Computed values

Cr3Sn2Se8 (space group C2/m), at 600 K / DFT (r2SCAN) (remark: metallic, and in good metals electrons carry most of the heat; the lattice part leaves out scattering by electrons, so may be too high) / a-axis lattice thermal conductivity 1.1 W/mK / κL,b 1.4 W/mK / lattice part of the thermal conductivity along c 0.82 W/mK
LiCuInF6 (space group P42nm, #102) / r2SCAN+U / theoretical VBM–CBM gap 2.9 eV
Mg2In (space group Immm, #71) / DFT (r2SCAN) / formation energy from the elements -0.1 eV per atom
Co7Al (space group Fm-3m, #225), +1.5% equibiaxial strain in (001) / DFT-PBEsol / mass density 8.527 g/cc / mean nearest-neighbour (NN) spacing 2.460 angstrom / shortest Al–X distance (X in the first shell) 2.460 angstrom / longest Al bond length in the first coordination shell 2.502 angstrom / strain along the (001) plane normal -1.980 %
InGa4As4Sb (space group R3m, #160) / hybrid DFT (HSE06) / theoretical VBM–CBM gap 0.0 eV
AgCuCdGeSe4 (space group I-4, #82), absolute temperature 300 K / r2SCAN+rVV10 / wavenumber below which modes carry 50% of the heat in a polycrystal with 100 nm grains 38 1/cm / wavenumber below which modes carry 90% of the heat in a polycrystal with 100 nm grains 99 1/cm
Na3Mn2TaS6 (space group C2/m, #12) / r2SCAN shifted to the HSE06 gap / real part of the refractive index at 589 nm with the electric field 45° off the a axis 2.91 / RI at 589 nm (along b) 3.46 / n at 589 nm along the indicatrix axis 27° from the crystallographic c axis 3.08
K2ReBr2Cl4 (space group C2/m) / r2SCAN+rVV10 / number of electrons in occupied 3p states per K atom 6.0 / VBM-referenced center of mass of the occupied K 3p partial DOS -12.76 eV / number of electrons in occupied 5d states per Re atom 5.0 / VBM-referenced center of mass of the occupied Re 5d partial DOS -3.01 eV / number of electrons in occupied 4p states per Br atom 5.4 / VBM-referenced center of mass of the occupied Br 4p partial DOS -2.30 eV
Ba6BiP3 (space group Pmn21) / r2SCAN+rVV10 / formation energy from the elements -1.2 eV per atom
Cu2ZnO4 (space group I41/a) / r2SCAN shifted to the HSE06 gap / n(0) 2.95 / optical dielectric constant 8.67 / refractive index at 589 nm 4.41 / birefringence Δn at long wavelengths 0.285 / birefringence (λ = 589 nm) 0.291 / direct absorption edge (α = 1 μm⁻¹) 2.04 eV
Ba5Hf2N6 (space group P-1, #2) / DFT (r2SCAN) / electron DOS effective mass 0.56 m₀ / conduction-band effective DOS at 300 K 1.1e+19 per cm³ / ΔE to next CB 0.58 eV / effective mass of a hole (m*h) 4.9 m₀ / hole density-of-states effective mass 7.5 m₀ / hole effective density of states (Nv) at 300 K 5.1e+20 per cm³
CoSn2 on Ga2AsP(001) / DFT (r2SCAN) / specific interfacial energy 0.83 J/m^2
BaSnO3/Sr0.5Pb0.5TiO3 on NdScO3(001) / a dielectric-dependent hybrid+SOC / valence band offset ΔEv (positive if lower in the second layer) -1.531 eV / theoretical Eg(first layer) 3.632 eV / theoretical Eg(second layer) 2.633 eV
RhPdAs (space group P4/nmm) / DFT (r2SCAN) / bulk elastic modulus 166 GPa
DyMoB4 (space group Pbam, #55) / DFT (r2SCAN) / one-dimensional r.m.s. amplitude of vibration of dysprosium atoms at 0 K 0.028 angstrom / one-dimensional r.m.s. amplitude of vibration of molybdenum atoms at 0 K 0.028 angstrom / one-dimensional r.m.s. amplitude of vibration of boron atoms at 0 K 0.053 angstrom
BePbSb2 (space group I-42d, #122) / DFT-PBEsol / formation energy from the elements 0.2 eV per atom
La2Zn6In (space group P-3m1, #164) / DFT (r2SCAN) / resistivity–mean free path product along the worst axis 18.3 ×10⁻¹⁶ Ω m²
Cu2InGaS4 (space group I-4, #82) / DFT (r2SCAN) (remark: signs depend on the cell's orientation) / Pockels tensor component r41 (electronic part) 0.58 pm/V / Pockels tensor component r63 (electronic part) 0.57 pm/V / Pockels tensor component r51 (electronic part) 1.41 pm/V / Pockels tensor component r13 (electronic part) 1.39 pm/V
BaLaO2Cl (space group P4mm, #99) / PET-MAD-S 1.6+D3(BJ) (machine-learned potential) / bulk elastic modulus 43 GPa
3R-TaS2, +2% equibiaxial strain in (0001) / HSEsol / N(E) within ~0.2 eV of EF 0.653 states/eV per atom / average Fermi velocity 3.134 10⁵ m/s
Y4ZrN5 (space group I4/m), (001) surface / DFT (r2SCAN) / γ_surf 1.2 J/m^2
TeAsCl (space group P63mc, #186), sheet, number of layers: 1 / rVV10 / theoretical VBM–CBM gap 1.7 eV
amorphous In40Ga26Sn23Zn11 oxide / r2SCAN+rVV10 (remark: a learned potential made the glass) / ρ 6.36 g/cc
Rh3PtH (space group Pm-3m, #221) / DFT (r2SCAN) / formation energy from the elements 0.0 eV per atom